Computed values

- Sc$_{4}$RhAgGa$_{2}$ intermetallic (space group R-3m): r²SCAN E$_{hull}$ 39 meV atom⁻¹, E$_{coh}$ per atom 4.42 eV per atom, N(E$_{F}$) 0.55 per eV per atom, Sommerfeld parameter γ from the bare DOS at E$_{F}$ 10.32 mJ/(mol K²), density 5.94 g cm⁻³
- ZrFe6Ge6 (space group P6/mmm): r²SCAN E$_{hull}$ 0.0 meV atom⁻¹, E$_{coh}$ per atom 4.59 eV per atom, N(E$_{F}$) 0.19 per eV per atom, Sommerfeld parameter γ from the bare DOS at E$_{F}$ 5.9 mJ/(mol K²), density 7.92 g cm⁻³